Calculated properties

formula, symmetry, method, effective density of states in the valence band at 300 K [cm^-3], splitting between the top valence band and the next same-spin band [eV], absolute VBM↑–VBM↓ separation [eV]
PbFe2(P2O7)2, #2, r²SCAN+U, 1.6e+20, 0.08, 0.03